Calculated properties

Q: What does r2SCAN give for PtZn3 [P63/mmc]?
A: The cell volume (Z = 2) is 111.9 Å³ and the volume per atom is 13.99 Å³.

Q: What does MACE-MPA-0 (machine-learned potential) give for tetragonal Ba$_2$CuInO$_3$S [P4/nmm]?
A: The cell volume is 295.4 Å³, the number of atoms in the cell is 16 and the volume per atom is 18.46 Å³.

Q: What does MACE-MPA-0 (a learned potential that was trained on PBE), at its own relaxed structure and not DFT's give for rock-salt strontium monosulfide [Fm$\bar{3}$m]?
A: The cell volume (8 atoms) is 222.5 Å³ and the volume per atom is 27.81 Å³.

Task: estimate the PBEsol result for Zr4BN3 [Pm-3m].
Answer: cell volume (Z = 1) 98.52 Å³ and volume per atom 12.31 Å³